Computed values

According to r2SCAN+rVV10, Bi6SiTe10 in R-3m has a valence-band hole effective mass within the ab plane of 0.44 m₀ and a hole effective mass along [001] of 2.0 m₀. At the r2SCAN+rVV10 level, BiAgSrTe3 in P21/m shows a b-axis hole mass m_h,b of 0.29 m₀, an a-axis hole effective mass of 4.4 m₀ and an effective mass of holes along c* of 41 m₀. According to r2SCAN+rVV10, AlInSeS2 in Cmc21 has a b-axis hole mass m_h,b of 0.65 m₀, an a-axis hole effective mass of 1.5 m₀ and a hole effective mass along [001] of 1.6 m₀. At the r2SCAN+rVV10 level, Ba5P2OS in Cmc21 shows an a-axis hole effective mass of 0.22 m₀, a hole effective mass along [001] of 0.93 m₀ and a b-axis hole mass m_h,b of 1.4 m₀. According to DFT (r2SCAN), Cs2PoF6 in P-3m1 has a valence-band hole effective mass within the ab plane of 13 m₀. According to DFT (r2SCAN), HgZn3C4O12 in R32 has a valence-band hole effective mass within the ab plane of 4.5 m₀ and a hole effective mass along [001] of 8.1 m₀. At the r2SCAN+rVV10 level, Tl2CeAs2O6 in C2/m shows a m* of holes at 6° from the normal to (001) of 0.53 m₀, a b-axis hole mass m_h,b of 1.1 m₀ and a hole effective mass at 6° from the a axis of 2.7 m₀. According to DFT (r2SCAN), La4Sr3O9 in Cc has a b-axis hole mass m_h,b of 1.5 m₀, a m* of holes at 6° from the normal to (001) of 12 m₀ and a hole effective mass at 6° from the a axis of 25 m₀. According to DFT (r2SCAN), Ca2TaWN5 in Cmc21 has an a-axis hole effective mass of 1.2 m₀, a hole effective mass along [001] of 1.7 m₀ and a b-axis hole mass m_h,b of 3.2 m₀. At the DFT (r2SCAN) level, ZrSrGe2O7 in C2 shows a hole effective mass at 32° from the a axis of 1.6 m₀, a m* of holes at 32° from the normal to (001) of 5.7 m₀ and a b-axis hole mass m_h,b of 12 m₀. At the DFT (r2SCAN) level, NpYGe2O8 in I-4m2 shows a valence-band hole effective mass within the ab plane of 6.3 m₀ and a hole effective mass along [001] of 45 m₀. According to r2SCAN+rVV10, Al2Se2S in Imm2 has an a-axis hole effective mass of 0.51 m₀, a hole effective mass along [001] of 3.3 m₀ and a b-axis hole mass m_h,b of 5.1 m₀. At the r2SCAN+rVV10 level, RbNa2PS4 in P-421c shows a valence-band hole effective mass within the ab plane of 3.0 m₀ and a hole effective mass along [001] of 2.3 m₀. According to DFT (r2SCAN), GaTlK2F6 in R-3 has a valence-band hole effective mass within the ab plane of 2.7 m₀ and a hole effective mass along [001] of 3.2 m₀. According to DFT (r2SCAN), Nd2CuGe2O8 in Cm has a hole effective mass along [001] of 5.1 m₀, a hole effective mass along a* of 36 m₀ and a b-axis hole mass m_h,b of 50 m₀. At the r2SCAN+rVV10 level, CeSc2Br6 in C2/m shows a b-axis hole mass m_h,b of 4.7 m₀ and a m_h* (2° from c) of 15 m₀.